First-principles data

According to r2SCAN meta-GGA, orthorhombic Ta2SrF11 (space group Ibam) has a distance to the convex hull of 59 meV atom⁻¹, a cohesive energy Ec of 5.55 eV/atom, a DOS at EF of 0.06 per eV per atom, a γ_band of 2.1 mJ/(mol K²), a density ρ of 5.09 g/cm3 and a formation energy E_f calculated with spin–orbit coupling (SOC) of -3.589 eV/atom.

According to PBEsol+DMFT, V3Sn5Ge (space group C2) has a Sommerfeld coefficient of 44.109 mJ/(mol K²).

At the r2SCAN meta-GGA level, cubic Mg23Y6Sb (space group Fm-3m) shows a distance to the convex hull of 0.0 meV atom⁻¹, a cohesive energy Ec of 2.40 eV/atom, a DOS at EF of 0.62 per eV per atom, a γ_band of 43.8 mJ/(mol K²), a density ρ of 2.73 g/cm3 and a formation energy E_f calculated with spin–orbit coupling (SOC) of -0.176 eV/atom.

At the r2SCAN meta-GGA level, tetragonal SnInZn2Rh4 (space group P4/mmm) shows a distance to the convex hull of 0.0 meV atom⁻¹, a cohesive energy Ec of 4.34 eV/atom, a DOS at EF of 0.16 per eV per atom, a γ_band of 2.96 mJ/(mol K²), a density ρ of 10.81 g/cm3 and a formation energy E_f calculated with spin–orbit coupling (SOC) of -0.539 eV/atom.

According to PBEsol+DMFT, orthorhombic AgTiB (space group Cmcm) has a Sommerfeld coefficient of 3.612 mJ/(mol K²).

According to r2SCAN meta-GGA, tetragonal In8FeY2 (space group P4/mmm) has a distance to the convex hull of 22 meV atom⁻¹, a cohesive energy Ec of 3.28 eV/atom, a DOS at EF of 0.35 per eV per atom, a γ_band of 9.0 mJ/(mol K²) and a density ρ of 7.42 g/cm3.

According to r²SCAN+rVV10, Tl3Sr2CeSe6 (space group C2/m) has a distance to the convex hull of 66 meV atom⁻¹, a cohesive energy Ec of 4.01 eV/atom, a DOS at EF of 0.58 per eV per atom, a γ_band of 16.3 mJ/(mol K²), a density ρ of 6.41 g/cm3 and a formation energy E_f calculated with spin–orbit coupling (SOC) of -1.356 eV/atom.

According to r²SCAN+rVV10, trigonal Nb2CuTe4 (space group P3m1) has a distance to the convex hull of 49 meV atom⁻¹, a cohesive energy Ec of 4.38 eV/atom, a DOS at EF of 0.48 per eV per atom, a γ_band of 7.91 mJ/(mol K²), a density ρ of 7.23 g/cm3 and a formation energy E_f calculated with spin–orbit coupling (SOC) of -0.413 eV/atom.